Simulation summary

Q: What does PBEsol give for La3ScO in Pm-3m?
A: The wavenumber of the lowest-lying optical phonon at the Brillouin zone centre (negative if imaginary) is 84.84 1/cm, the αV/3 (300 K) is 9.941 ppm/K, the average Grüneisen parameter at 300 K is 1.186, the constant-pressure heat capacity (Cp) at 300 K is 122.40 J/(mol K) and the entropy at 298.15 K is 195.40 J/(mol K).

Q: What does r2SCAN give for AlPSSe₃ in P1?
A: The wavenumber of the lowest-lying optical phonon at the Brillouin zone centre (negative if imaginary) is 63.98 1/cm, the αV/3 (300 K) is 11.54 ppm/K, the average Grüneisen parameter at 300 K is 0.548, the constant-pressure heat capacity (Cp) at 300 K is 132.54 J/(mol K) and the entropy at 298.15 K is 185.94 J/(mol K).